DFT results

When Hf₅TiC₅ (space group C2/m, no. 12) is calculated with r²SCAN, the electric field gradient Vzz at Ti is 1.10 ×10²¹ V/m², the η of the EFG at Ti is 0.68, the magnitude of CQ(Ti) is 6.58 MHz and the position of the highest-frequency peak in the titanium NQR spectrum is 1.34 MHz.
We ran r²SCAN on Sc₄RhPd₂Ag (space group R3̄m, no. 166) and found that its electric field gradient Vzz at Rh is 2.13 ×10²¹ V/m², its η of the EFG at Rh is 0.00, its electric field gradient Vzz at Pd is -1.24 ×10²¹ V/m², its η of the EFG at Pd is 0.00, its magnitude of CQ(Pd) is 19.8 MHz and its position of the highest-frequency peak in the palladium NQR spectrum is 5.93 MHz.
We ran r²SCAN on Sc₄NS₂ (space group Cmmm, no. 65) and found that its electric field gradient Vzz at N is -1.18 ×10²¹ V/m², its η of the EFG at N is 0.52, its magnitude of CQ(N) is 0.583 MHz, its position of the highest-frequency peak in the nitrogen NQR spectrum is 0.513 MHz, its electric field gradient Vzz at S is 0.42 ×10²¹ V/m² and its η of the EFG at S is 0.06.
When Na₃CrNp₂N₆ (space group C2/m, no. 12) is calculated with r²SCAN, the electric field gradient Vzz at Cr is -1.78 ×10²¹ V/m², the η of the EFG at Cr is 0.26, the magnitude of CQ(Cr) is 6.46 MHz and the position of the highest-frequency peak in the chromium NQR spectrum is 3.27 MHz.
We ran r2SCAN+U on CeZrF₇ (space group P2₁, no. 4) and found that its electric field gradient Vzz at Zr is 1.66 ×10²¹ V/m², its η of the EFG at Zr is 0.80, its magnitude of CQ(Zr) is 7.08 MHz and its position of the highest-frequency peak in the zirconium NQR spectrum is 1.93 MHz.
We ran r2SCAN+U+rVV10 on NaCuMnCl₅ (space group C2/c, no. 15) and found that its electric field gradient Vzz at Na is 0.90 ×10²¹ V/m², its η of the EFG at Na is 0.29, its magnitude of CQ(Na) is 2.25 MHz, its position of the highest-frequency peak in the sodium NQR spectrum is 1.14 MHz, its electric field gradient Vzz at Cu is -12.9 ×10²¹ V/m² and its η of the EFG at Cu is 0.08.
We ran r²SCAN on Pr2Pd2In (space group P4/mbm) and found that its electric field gradient Vzz at Pd is 11.5 ×10²¹ V/m², its η of the EFG at Pd is 0.45, its magnitude of CQ(Pd) is 183 MHz, its position of the highest-frequency peak in the palladium NQR spectrum is 52.9 MHz, its electric field gradient Vzz at In is 6.67 ×10²¹ V/m² and its η of the EFG at In is 0.00.
When FrAg₂AuS₂ (space group C2/m, no. 12) is calculated with r2SCAN+rVV10, the electric field gradient Vzz at Fr is 16.2 ×10²¹ V/m², the η of the EFG at Fr is 0.41, the electric field gradient Vzz at Ag is -21.0 ×10²¹ V/m², the η of the EFG at Ag is 0.11, the electric field gradient Vzz at S is 4.12 ×10²¹ V/m² and the η of the EFG at S is 0.88.
We ran r2SCAN+rVV10 on La5PTe5 (space group C2/m) and found that its electric field gradient Vzz at P is 1.99 ×10²¹ V/m² and its η of the EFG at P is 0.07.
When NaTlZrCl₆ (space group P3̄1c, no. 163) is calculated with r2SCAN+rVV10, the electric field gradient Vzz at Na is 0.18 ×10²¹ V/m², the η of the EFG at Na is 0.00, the magnitude of CQ(Na) is 0.452 MHz, the position of the highest-frequency peak in the sodium NQR spectrum is 0.226 MHz, the electric field gradient Vzz at Tl is 0.37 ×10²¹ V/m² and the η of the EFG at Tl is 0.00.
When BaMgZn₂Ga (space group Imm2, no. 44) is calculated with r²SCAN, the electric field gradient Vzz at Ba is 6.84 ×10²¹ V/m², the η of the EFG at Ba is 0.02, the magnitude of CQ(Ba) is 39.1 MHz, the position of the highest-frequency peak in the barium NQR spectrum is 19.5 MHz, the electric field gradient Vzz at Mg is 0.65 ×10²¹ V/m² and the η of the EFG at Mg is 0.73.
We ran r²SCAN on Ti₆Rh₅Pd (space group Immm, no. 71) and found that its electric field gradient Vzz at Pd is 4.85 ×10²¹ V/m², its η of the EFG at Pd is 0.11, its magnitude of CQ(Pd) is 77.4 MHz and its position of the highest-frequency peak in the palladium NQR spectrum is 23.2 MHz.
When CeAs₂P₃ (space group P2₁/m, no. 11) is calculated with r²SCAN, the electric field gradient Vzz at As is -27.0 ×10²¹ V/m², the η of the EFG at As is 0.60, the magnitude of CQ(As) is 203 MHz and the position of the highest-frequency peak in the arsenic NQR spectrum is 107 MHz.
When TaRhB2 (space group Pnma) is calculated with r²SCAN, the electric field gradient Vzz at Ta is 15.8 ×10²¹ V/m², the η of the EFG at Ta is 0.31, the magnitude of CQ(Ta) is 1213 MHz, the position of the highest-frequency peak in the tantalum NQR spectrum is 257 MHz, the electric field gradient Vzz at Rh is -3.43 ×10²¹ V/m² and the η of the EFG at Rh is 0.43.
When Hf₃Rh₂C₂ (space group I4/mmm, no. 139) is calculated with r²SCAN, the electric field gradient Vzz at Rh is -9.96 ×10²¹ V/m², the η of the EFG at Rh is 0.00, the electric field gradient Vzz at C is 0.98 ×10²¹ V/m² and the η of the EFG at C is 0.00.
When C₃H₁₄Cl₅N (space group Cc, no. 9) is calculated with r2SCAN+rVV10, the electric field gradient Vzz at N is -1.36 ×10²¹ V/m², the η of the EFG at N is 0.05, the magnitude of CQ(N) is 0.673 MHz and the position of the highest-frequency peak in the nitrogen NQR spectrum is 0.513 MHz.
When Ca₅Ge₅Si₂ (space group C2/m, no. 12) is calculated with r²SCAN, the electric field gradient Vzz at Si is 2.79 ×10²¹ V/m² and the η of the EFG at Si is 0.63.
We ran r²SCAN on HfAuZn₂ (space group Cmcm, no. 63) and found that its electric field gradient Vzz at Hf is -24.7 ×10²¹ V/m², its magnitude of CQ(Hf) is 2016 MHz and its position of the highest-frequency peak in the hafnium NQR spectrum is 427 MHz.
We ran r2SCAN+rVV10 on Tl2AgZnBr5 (space group Cmc21) and found that its electric field gradient Vzz at Ag is 2.60 ×10²¹ V/m², its η of the EFG at Ag is 0.21, its electric field gradient Vzz at Zn is -1.87 ×10²¹ V/m², its η of the EFG at Zn is 0.12, its magnitude of CQ(Zn) is 5.51 MHz and its position of the highest-frequency peak in the zinc NQR spectrum is 1.65 MHz.
We ran r2SCAN+rVV10 on C14H8CuN6O2 (space group P-1) and found that its electric field gradient Vzz at Cu is 2.49 ×10²¹ V/m², its η of the EFG at Cu is 0.86, its magnitude of CQ(Cu) is 13.2 MHz, its position of the highest-frequency peak in the copper NQR spectrum is 7.38 MHz, its electric field gradient Vzz at O is -20.1 ×10²¹ V/m² and its η of the EFG at O is 0.93.
We ran r2SCAN+U on KCrP₄O₁₂ (space group C2/m, no. 12) and found that its electric field gradient Vzz at K is 1.13 ×10²¹ V/m², its η of the EFG at K is 0.89, its magnitude of CQ(K) is 1.65 MHz, its position of the highest-frequency peak in the potassium NQR spectrum is 0.927 MHz, its electric field gradient Vzz at Cr is -1.63 ×10²¹ V/m² and its η of the EFG at Cr is 0.88.
We ran r²SCAN on Mn₂Si (space group P6₃/mmc, no. 194) and found that its electric field gradient Vzz at Si is 2.49 ×10²¹ V/m² and its η of the EFG at Si is 0.00.
We ran r²SCAN on MgCu₄Zn₈ (space group I4/m, no. 87) and found that its electric field gradient Vzz at Mg is 0.11 ×10²¹ V/m², its η of the EFG at Mg is 0.00, its magnitude of CQ(Mg) is 0.542 MHz, its position of the highest-frequency peak in the magnesium NQR spectrum is 0.163 MHz, its electric field gradient Vzz at Cu is -1.09 ×10²¹ V/m² and its η of the EFG at Cu is 0.70.
We ran r²SCAN on Mg₂ZrS₄ (space group Cmcm, no. 63) and found that its electric field gradient Vzz at Mg is -0.40 ×10²¹ V/m², its η of the EFG at Mg is 0.63, its magnitude of CQ(Mg) is 1.92 MHz, its position of the highest-frequency peak in the magnesium NQR spectrum is 0.542 MHz, its electric field gradient Vzz at Zr is -9.06 ×10²¹ V/m² and its η of the EFG at Zr is 0.96.